[r²SCAN] monoclinic KRu2O8 (potassium ruthenium oxide) [C2/m, monoclinic]: density of electronic states at εF = 0.59 per eV per atom
[r²SCAN] tetragonal Y-Au-Ga compound Y3AuGa12 [P4/mmm, tetragonal]: density of electronic states at εF = 0.33 per eV per atom
[r²SCAN] tetragonal Sr-Ag-Ga compound Sr2Ag3Ga5 [P-4m2, tetragonal]: density of electronic states at εF = 0.34 per eV per atom
[r²SCAN] rhombohedral Ca-La-Al compound Ca2LaAl9 [R-3m, rhombohedral]: density of electronic states at εF = 0.48 per eV per atom
[r²SCAN] orthorhombic CaPd2Si (calcium palladium silicide) [Pnma, orthorhombic]: density of electronic states at εF = 0.36 per eV per atom
[r²SCAN] Sc2Fe5SiB2 [Pbam]: density of electronic states at εF = 0.40 per eV per atom
[r2SCAN+rVV10] tetragonal Ta2Se8I [I422, tetragonal]: density of electronic states at εF = 0.081 per eV per atom
[r²SCAN] rhombohedral Sr-La-Pt compound Sr2LaPt9 [R-3m, rhombohedral]: density of electronic states at εF = 0.61 per eV per atom
[r²SCAN] SmMn2Si2 [I4/mmm]: density of electronic states at εF = 0.67 per eV per atom
[r²SCAN] Ca2Zn2Ga [C2/c]: density of electronic states at εF = 0.34 per eV per atom
[r²SCAN] trigonal LaYCu2GeSi [P3m1, trigonal]: density of electronic states at εF = 0.27 per eV per atom
[r²SCAN] orthorhombic La3RuSi2 (lanthanum ruthenium silicide) [Pnma, orthorhombic]: density of electronic states at εF = 0.66 per eV per atom
[r²SCAN] tetragonal Cr-Rh-Ga compound Cr3Rh4Ga [I4/mmm, tetragonal]: density of electronic states at εF = 0.99 per eV per atom
[r²SCAN] rhombohedral Ca-La-Pt compound Ca8LaPt6 [R-3, rhombohedral]: density of electronic states at εF = 0.35 per eV per atom
[r²SCAN] orthorhombic CuNi2S3 (copper nickel sulfide) [Fdd2, orthorhombic]: density of electronic states at εF = 0.63 per eV per atom
[r²SCAN] hexagonal LaPtGe (lanthanum platinum germanide) [P-6m2, hexagonal]: density of electronic states at εF = 0.69 per eV per atom